Computed values

Compound & Symmetry & Functional & Remark & Result \\
\hline
Fe2VSi & Fm-3m & r²SCAN & - & largest atomic moment 1.45 μB; magnetisation 0.00 T; size of the spin polarisation at Fermi level 0.00 % \\
Zn2Cr3N & P4132, cubic & r²SCAN & the magnetic order is undecided & largest atomic moment 2.47 μB; magnetisation 0.48 T; size of the spin polarisation at Fermi level 40 %; lead of parallel spins over the best other order -360 meV per magnetic atom \\